Simulation summary

At the HSE06+D3 level, C38H52N2Se2 [P-1, triclinic] shows a unit cell volume of 821.6 Å³, a number of formula units Z of 1 and a volume per atom of 8.740 Å³.
At the r²SCAN level, Li5GaS4 [P21/m] shows a unit cell volume of 335.4 Å³, a number of formula units Z of 2 and a volume per atom of 16.77 Å³.
At the revPBE level, rock-salt BaSe [Fm-3m] shows a unit cell volume (8 atoms) of 304.0 Å³ and a volume per atom of 38.00 Å³.
At the r²SCAN level, CuCaP [P6_3/mmc, hexagonal] shows a unit cell volume of 109.6 Å³ and a number of atoms in the cell of 6.
According to r²SCAN, TaAsP [C2/m, monoclinic] has a unit cell volume of 202.8 Å³ and a number of formula units Z of 4.
According to MS2, GaSc3AlN5 [Cm] has a unit cell volume (20 atoms) of 209.3 Å³.
At the r²SCAN level, Mg4K2Cs2SbAs3 [I4mm, tetragonal] shows a unit cell volume of 742.6 Å³ and a number of formula units Z of 2.
At the r²SCAN level, Sn2Pd5Y [Immm, orthorhombic] shows a unit cell volume (16 atoms) of 302.7 Å³.
At the vdW-DF3-opt1 level, GaYRb2Br6 [R-3, rhombohedral] shows a unit cell volume (hexagonal axes, 30 atoms) of 1046 Å³.
According to GGA-PBEsol, NiPtCo4Fe4 [Amm2, orthorhombic] has a unit cell volume of 225.4 Å³ and a number of formula units Z of 2.
According to PBE+D3(BJ), RbF [F-43m] has a unit cell volume (8 atoms) of 244.1 Å³.
At the r²SCAN level, ReYSi [Pnma, orthorhombic] shows a unit cell volume of 222.5 Å³, a number of formula units Z of 4 and a volume per atom of 18.54 Å³.